At the r2SCAN level, In2AuLa3Se8 (No. 122) shows a total magnetic moment of 0.00 μB/formula unit.
According to r2SCAN, Sc4N (No. 10) has a total spin moment per formula unit of 0.00 μB.
At the r2SCAN level, MnSe (No. 166) shows a total magnetization of 0.00 μB per formula unit.
According to PBE, YTe (No. 63) has a total magnetic moment per formula unit of 0.00 μB.
At the r2SCAN level, Zn2PdGd (No. 63) (remark: the magnetic order is undecided) shows a total magnetic moment per formula unit of 0.00 μ_B.
According to r2SCAN, MnPdRhFe (No. 119) (remark: doubtful: it relaxed to a cell whose proportions differ from the given one's by over 8%) has a total magnetic moment per formula unit of 0.40 μ_B.
At the r2SCAN level, ZnFe3Mn4C2 (No. 166) shows a total magnetic moment per formula unit of 0.00 μ_B.
According to HSE06, Cd7Cu16GeSi8S32 (No. 8) has a total spin moment of 0.00 μB per formula unit.
At the optB86b-vdW level, Ga2MgAs2S4 (No. 164) shows a magnetic moment of 0.00 μB per formula unit.
According to r2SCAN+rVV10, YNaAs4O12 (No. 15) has a total spin moment of 0.00 μB per formula unit.
At the r2SCAN level, TaLiS2 (No. 160) shows a net magnetic moment of 0.00 μB per formula unit.
At the r2SCAN level, Ir5RhCr6 (No. 71) shows a net moment per formula unit of 0.00 μB.
According to optPBE-vdW, Co3Pd (P-6m2) has a total magnetic moment per formula unit of 5.26 μB.
At the r2SCAN+U level, VCu3O4 (No. 15) shows a magnetic moment of 0.00 μB/formula unit.
According to r2SCAN, CrMo2NbN2 (No. 99) (remark: doubtful; another spin order may be lower) has a magnetic moment per formula unit of 2.15 μB.
According to r2SCAN+rVV10, CdHg2Se3 (No. 9) has a magnetic moment per formula unit of 0.00 μB.
According to r2SCAN+rVV10, PbSe2 (No. 140) has a net magnetic moment of 0.00 μB per formula unit.
According to r2SCAN, In2ZnCa8 (No. 12) has a net magnetic moment of 0.00 μB/formula unit.
According to HSE06, Cs2AgNbSe4 (Fddd) has a magnetic moment of 0.00 μB per formula unit.
According to PBEsol, MnCu2GeS2Te2 (No. 5) (remark: other calculations of this phase find no net moment) has a total magnetization of 4.72 μB per formula unit.
According to PBE0, CaBa3O4 (No. 38) has a total spin moment of 0.00 μB/formula unit.
According to r2SCAN, CoSeO4F (No. 15) has a magnetic moment per formula unit of 0.00 μB.
According to PBE, Co2Na5H13 (No. 38) has a net moment of 0.00 μB/formula unit.
According to r2SCAN+rVV10, Rb2PdCuF6 (Fm-3m) (remark: another spin order may be lower) has a total spin moment of 1.0 μB per formula unit.